Computed values

marcasite-type iron diselenide, Se-site As (As_{Se}), in the growth that favours it most by r2SCAN with HSE06 band edges (remark: further charges may be stable) → formation energy with the Fermi level at midgap 0.69 eV
magnesium vanadium rhodium antimonide (MgV2Rh3Sb3) (Cc, monoclinic) by r²SCAN → 5p-projected electron count per Sb site in the occupied bands 3.7, antimony 5p band centre (filled states only, valence band top at zero) -3.49 eV
barium lead telluride (BaPbTe2) (P4/mmm, tetragonal) by LDA → formation energy from the elements -1.0 eV/atom
Sr2Sn intermetallic (Pnma, orthorhombic), interstitial Sn (Sn_{i}) by DD-RSH-CAM → trap level Et − Ev (-/2-) 0.55 eV, trap depth Ec − Et (-/2-) 0.01 eV